Calculated properties

formula; symmetry; functional; result
W2Rh3Ir3; P-6m2; r²SCAN; main component V_zz of the EFG tensor at Rh -1.88 ×10²¹ V/m²
tetragonal FeNi2ZnN; P4/mmm; r²SCAN; "main component V_zz of the EFG tensor at Fe -3.30 ×10²¹ V/m²; quadrupole asymmetry parameter for iron 0.00; main component V_zz of the EFG tensor at Ni -3.12 ×10²¹ V/m²; quadrupole asymmetry parameter for nickel 0.12; absolute value of eQV_zz/h at the nickel nucleus 12.2 MHz; position of the highest-frequency peak in the nickel NQR spectrum 6.13 MHz"
tetragonal La2Rh3AgAs4; P-4m2; r²SCAN; "main component V_zz of the EFG tensor at La -1.42 ×10²¹ V/m²; quadrupole asymmetry parameter for lanthanum 0.84; absolute value of eQV_zz/h at the lanthanum nucleus 7.09 MHz; position of the highest-frequency peak in the lanthanum NQR spectrum 1.40 MHz; main component V_zz of the EFG tensor at Ag 0.90 ×10²¹ V/m²; quadrupole asymmetry parameter for silver 0.00"
tetragonal Mg5PtIn; P4/mmm; r²SCAN; "main component V_zz of the EFG tensor at In -3.14 ×10²¹ V/m²; quadrupole asymmetry parameter for indium 0.00; absolute value of eQV_zz/h at the indium nucleus 58.6 MHz; position of the highest-frequency peak in the indium NQR spectrum 9.77 MHz"